Calculated properties

Ag vacancy in AgAuO2 (P21/c) was studied in HSE06 hybrid DFT, where its transition level above valence band (0/-1) equals 0.12 eV and its transition level below conduction band (0/-1) equals 1.69 eV.

A vacancy on the Ga site (V_Ga) in a-In–Ga–Zn–O (14.3 at.% In, 14.3 at.% Ga, 14.3 at.% Zn and 57.1 at.% O) (site average) was studied in HSE06 hybrid DFT (remark: this method failed its lab check; a learned potential made the glass), where its transition level above valence band (-1/-2) equals 2.04 eV, its transition level below conduction band (-1/-2) equals 0.65 eV, its transition level above valence band (-2/-3) equals 1.50 eV, its transition level below conduction band (-2/-3) equals 1.19 eV, its transition level above valence band (-1/-3) equals 1.77 eV and its transition level below conduction band (-1/-3) equals 0.92 eV.

Within r²SCAN with HSE06 band edges, Ge vacancy in LaGeBO5 (P31) is found to have a transition level above valence band (-1/-2) of 2.31 eV, a transition level below conduction band (-1/-2) of 3.78 eV, a transition level above valence band (-2/-4) of 2.55 eV and a transition level below conduction band (-2/-4) of 3.54 eV.

A vacancy on the Y sublattice (V_Y) in ScYSe3 (#12) was studied in HSE06 hybrid DFT, where its transition level above valence band (-1/-3) equals 0.97 eV and its transition level below conduction band (-1/-3) equals 0.47 eV.